DFT results

formula & symmetry & method & result \\
\hline
Rb$_{4}$OBrCl & No. 63 & r2SCAN+rVV10 & mean electron effective mass 0.44 electron masses \\
cesium silver cadmium fluoride (CsAg$_{2}$CdF$_{5}$) & No. 71 & PBEsol & onset of strong absorption (10 per μm) 4.036 eV; reflectance at 589 nm 9.028 %; refractive index at 589 nm 1.854; extinction coefficient at 589 nm 0.080; refractive index at 193 nm 1.787; extinction coefficient at 193 nm 0.510 \\